DFT results

compound	symmetry	theory	remark	result
Cd2HgPt	I4/mmm	r2SCAN meta-GGA	-	cell volume V 150.3 Å³; number of formula units Z 2
MgZnO2	P3m1	PET-MAD-S 1.6 (machine-learned potential)	-	cell volume V 47.16 Å³; number of atoms in the cell 4
CuRh2Si	P4/mmm	vdW-DF3-opt1	-	cell volume V 50.55 Å³; number of formula units Z 1; volume per atom 12.64 Å³
Hf3ZrSi2Ge2	Pmm2	PET-OMat-S (machine-learned potential)	-	cell volume V 147.8 Å³; number of formula units Z 1; volume per atom 18.47 Å³
AgBSiO4	I-4	MACE-MPA-0 (machine-learned potential)	-	cell volume V 162.6 Å³; number of atoms in the cell 14
SnO2	P3221	DFT (PBEsol)	-	cell volume V 148.1 Å³; number of atoms in the cell 9; volume per atom 16.45 Å³
Rh3NbTi2	P4/mmm	SevenNet-l3i5 (machine-learned potential)	-	cell volume V (6 atoms) 92.28 Å³
Co3Sc2Si	R-3m	r2SCAN meta-GGA	-	cell volume V (hexagonal axes) 246.8 Å³; number of atoms in the cell 18
Hg3Cd3SeTe5	P3m1	r2SCAN meta-GGA	-	cell volume V (Z = 1) 412.8 Å³
WVSiGe3	Cm	DFT (PBEsol)	-	cell volume V (12 atoms) 169.9 Å³
CrRuCN	P-6m2	PET-OMat-S (machine-learned potential)	-	cell volume V 72.50 Å³; number of atoms in the cell 8
AgCd3Ba2	R-3m	SevenNet-l3i5 (machine-learned potential)	-	cell volume V (hexagonal axes, Z = 3) 549.4 Å³
Ga2FeMoGe2	P-4m2	MACE-MPA-0 (machine-learned potential)	-	cell volume V 93.79 Å³; number of formula units Z 1
V2HfO6	Pbcn	HSE06 hybrid DFT	-	cell volume V 365.8 Å³; number of formula units Z 4; volume per atom 10.16 Å³
Hg4ZnMgSe4Te2	Cm	PET-MAD-S 1.6 (machine-learned potential)	-	cell volume V 714.1 Å³; number of atoms in the cell 24
PtLa2CaN	P4/mmm	HSE06 hybrid DFT	-	cell volume V (Z = 1) 118.1 Å³; volume per atom 23.61 Å³
C6H12	P21/c	rVV10	-	cell volume V 530.6 Å³; number of atoms in the cell 72; volume per atom 7.370 Å³
TaAlO4	Cmc21	SevenNet-l3i5 (machine-learned potential)	-	cell volume V (Z = 4) 293.5 Å³; volume per atom 12.23 Å³
NiFe3P10S2	P-1	DFT (PBEsol)	-	cell volume V (16 atoms) 225.4 Å³
In3Sc2AlN6	P3m1	HSE06 hybrid DFT	-	cell volume V 137.0 Å³; number of atoms in the cell 12; volume per atom 11.42 Å³
Al3GaPd4La2	P-4m2	HSE06 hybrid DFT	-	cell volume V 197.2 Å³; number of formula units Z 1
SnCuO2	P4mm	vdW-DF-cx	doubtful: it relaxed to a cell whose proportions differ from the given one's by over 8%	cell volume V 57.17 Å³; number of atoms in the cell 4
CaLuYO4	Pnma	r2SCAN meta-GGA	-	cell volume V 374.1 Å³; number of atoms in the cell 28; volume per atom 13.36 Å³
GaCa5	P4/mmm	DFT (PBEsol)	-	cell volume V (6 atoms) 208.1 Å³
FeNb2O6	P42/mnm	r2SCAN+U	-	cell volume V (18 atoms) 209.2 Å³
NiAs-type VTe	-	HSE06+D3	-	cell volume V (4 atoms) 86.32 Å³
TiHfSr2O6	Amm2	MACE-MPA-0 (machine-learned potential)	-	cell volume V 268.8 Å³; number of formula units Z 2
YCuZnIn2	I4mm	r2SCAN meta-GGA	-	cell volume V 205.6 Å³; number of formula units Z 2; volume per atom 20.56 Å³
Zr3N2O3	Cmcm	optB88-vdW	-	cell volume V 465.9 Å³; number of atoms in the cell 32; volume per atom 14.56 Å³
delafossite-type NbCuN2	-	HSE06 hybrid DFT	-	cell volume V (hexagonal axes) 147.8 Å³; number of formula units Z 3; volume per atom 12.32 Å³
zinc-blende CoN	-	r2SCAN meta-GGA	-	cell volume V (Z = 4) 76.88 Å³
CrNbN	P4/nmm	HSE06 hybrid DFT	-	cell volume V 65.28 Å³; number of atoms in the cell 6